| formula | space group | theory | result |
|---|---|---|---|
| tetragonal SrCu2Ge2 | P4/nmm | r2SCAN | energy above hull 45 meV/atom; cohesive energy 3.83 eV/atom; states at Fermi level 0.39 per eV per atom; unenhanced Sommerfeld coefficient 4.60 mJ/(mol K²); density 6.49 g/cm³ |
| orthorhombic EuAl | Pmmn | r2SCAN | energy above hull 0.0 meV/atom; cohesive energy 3.24 eV/atom; states at Fermi level 0.72 per eV per atom; unenhanced Sommerfeld coefficient 3.40 mJ/(mol K²); density 5.51 g/cm³ |
| tetragonal Tl4VSe4 | I-42m | r2SCAN+rVV10 | energy above hull 105 meV/atom; cohesive energy 3.29 eV/atom; states at Fermi level 0.25 per eV per atom; unenhanced Sommerfeld coefficient 5.31 mJ/(mol K²); density 6.44 g/cm³; formation energy with spin-orbit coupling -0.442 eV/atom |
| rhombohedral YSc2MgRh4 | R-3m | r2SCAN | energy above hull 27 meV/atom; cohesive energy 5.35 eV/atom; states at Fermi level 0.30 per eV per atom; unenhanced Sommerfeld coefficient 5.60 mJ/(mol K²); density 7.54 g/cm³ |
| monoclinic ordered Ta2.5Nb2.5Si3 | Cm | r2SCAN | energy above hull 54 meV/atom; cohesive energy 6.90 eV/atom; states at Fermi level 0.46 per eV per atom; unenhanced Sommerfeld coefficient 8.64 mJ/(mol K²); density 10.03 g/cm³; formation energy with spin-orbit coupling -0.662 eV/atom |
| tetragonal CoNi6Zn | P4/mmm | r2SCAN | energy above hull 5 meV/atom; cohesive energy 4.33 eV/atom; states at Fermi level 0.69 per eV per atom; unenhanced Sommerfeld coefficient 12.96 mJ/(mol K²); density 9.16 g/cm³ |
| orthorhombic Mg2AgIn | Pmm2 | r2SCAN | energy above hull 27 meV/atom; cohesive energy 2.32 eV/atom; states at Fermi level 0.27 per eV per atom; unenhanced Sommerfeld coefficient 2.56 mJ/(mol K²); density 5.58 g/cm³ |
| monoclinic Ta4Pt3S16 | C2/m | r2SCAN+rVV10 | energy above hull 38 meV/atom; cohesive energy 5.19 eV/atom; states at Fermi level 0.10 per eV per atom; unenhanced Sommerfeld coefficient 5.3 mJ/(mol K²); density 6.80 g/cm³; formation energy with spin-orbit coupling -0.799 eV/atom |
| HfRhIr | P63/mmc | r2SCAN | energy above hull 78 meV/atom; cohesive energy 7.15 eV/atom; states at Fermi level 0.58 per eV per atom; unenhanced Sommerfeld coefficient 4.08 mJ/(mol K²); density 16.53 g/cm³; formation energy with spin-orbit coupling -0.841 eV/atom |
| monoclinic Ca4RuSn | C2/c | r2SCAN | energy above hull 90 meV/atom; cohesive energy 3.27 eV/atom; states at Fermi level 0.50 per eV per atom; unenhanced Sommerfeld coefficient 7.14 mJ/(mol K²); density 3.59 g/cm³; formation energy with spin-orbit coupling -0.293 eV/atom |
| Ac2Au3Al4Ge | P-4m2 | r2SCAN | energy above hull 0.0 meV/atom; cohesive energy 4.31 eV/atom; states at Fermi level 0.36 per eV per atom; unenhanced Sommerfeld coefficient 8.5 mJ/(mol K²); density 9.38 g/cm³; formation energy with spin-orbit coupling -0.780 eV/atom |
| monoclinic HfCoZn3 | P21/m | r2SCAN | energy above hull 40 meV/atom; cohesive energy 3.28 eV/atom; states at Fermi level 0.35 per eV per atom; unenhanced Sommerfeld coefficient 4.15 mJ/(mol K²); density 9.76 g/cm³; formation energy with spin-orbit coupling -0.176 eV/atom |
| tetragonal Ta3BC2 | I4/mmm | r2SCAN | energy above hull 54 meV/atom; cohesive energy 8.25 eV/atom; states at Fermi level 0.30 per eV per atom; unenhanced Sommerfeld coefficient 4.26 mJ/(mol K²); density 14.02 g/cm³; formation energy with spin-orbit coupling -0.694 eV/atom |
| cubic Ba4TiNb3O12 | Im-3m | r2SCAN+U | energy above hull 2 meV/atom; states at Fermi level 0.25 per eV per atom; unenhanced Sommerfeld coefficient 11.8 mJ/(mol K²); density 6.54 g/cm³ |
| tetragonal Y5Pd2Sb | I4/mcm | r2SCAN | energy above hull 4 meV/atom; cohesive energy 4.75 eV/atom; states at Fermi level 0.63 per eV per atom; unenhanced Sommerfeld coefficient 11.84 mJ/(mol K²); density 6.29 g/cm³; formation energy with spin-orbit coupling -0.830 eV/atom |
| orthorhombic CaTa2F11 | Ibam | r2SCAN | energy above hull 47 meV/atom; cohesive energy 5.56 eV/atom; states at Fermi level 0.06 per eV per atom; unenhanced Sommerfeld coefficient 2.1 mJ/(mol K²); density 5.11 g/cm³; formation energy with spin-orbit coupling -3.578 eV/atom |
| tetragonal VAgAu2 | P4/mmm | r2SCAN | energy above hull 1 meV/atom; cohesive energy 3.72 eV/atom; states at Fermi level 0.41 per eV per atom; unenhanced Sommerfeld coefficient 3.88 mJ/(mol K²); density 13.71 g/cm³; formation energy with spin-orbit coupling -0.142 eV/atom |
| Sr2MgZn3Al4 | P-4m2 | r2SCAN | energy above hull 50 meV/atom; cohesive energy 2.65 eV/atom; states at Fermi level 0.42 per eV per atom; unenhanced Sommerfeld coefficient 9.9 mJ/(mol K²); density 3.87 g/cm³ |
| tetragonal Sc2IrPd | P4/mmm | r2SCAN | energy above hull 12 meV/atom; cohesive energy 5.85 eV/atom; states at Fermi level 0.40 per eV per atom; unenhanced Sommerfeld coefficient 3.76 mJ/(mol K²); density 9.41 g/cm³; formation energy with spin-orbit coupling -1.017 eV/atom |
| monoclinic La2Nb2N3 | C2/m | r2SCAN | energy above hull 72 meV/atom; cohesive energy 6.27 eV/atom; states at Fermi level 0.53 per eV per atom; unenhanced Sommerfeld coefficient 8.75 mJ/(mol K²); density 7.29 g/cm³ |
| monoclinic PdAgSb6 | C2/m | r2SCAN+rVV10 | energy above hull 85 meV/atom; cohesive energy 3.10 eV/atom; states at Fermi level 0.44 per eV per atom; unenhanced Sommerfeld coefficient 8.32 mJ/(mol K²); density 7.06 g/cm³; formation energy with spin-orbit coupling -0.045 eV/atom |
| YPd3Al2 | P6/mmm | r2SCAN | energy above hull 65 meV/atom; cohesive energy 4.83 eV/atom; states at Fermi level 0.47 per eV per atom; unenhanced Sommerfeld coefficient 6.66 mJ/(mol K²); density 7.35 g/cm³ |
| LaTiGe | P4/nmm | r2SCAN | energy above hull 6 meV/atom; cohesive energy 4.89 eV/atom; states at Fermi level 0.51 per eV per atom; unenhanced Sommerfeld coefficient 3.60 mJ/(mol K²); density 6.02 g/cm³ |
| rhombohedral Pd2AgGe4 | R-3m | r2SCAN | energy above hull 176 meV/atom; cohesive energy 3.86 eV/atom; states at Fermi level 0.39 per eV per atom; unenhanced Sommerfeld coefficient 6.37 mJ/(mol K²); density 7.92 g/cm³ |